DFT results

DFT-r2SCAN run on Zr3Sn (Pm-3m), (111) surface, 7.6 Å thick film finished: mean NN distance = 3.079 Å, extent of the slab's atomic coordinates along the surface normal = 5.507 Å, shortest interatomic distance = 3.054 Å
DFT-r2SCAN run on TiTaAlC (P6_3mc) finished: Ti 3d partial density of states at the Fermi level per eV per Ti atom = 0.62, Ta 5d partial density of states at the Fermi level per eV per Ta atom = 0.41, Al 3p partial density of states at the Fermi level per eV per Al atom = 0.13, C 2p partial density of states at the Fermi level per eV per C atom = 0.039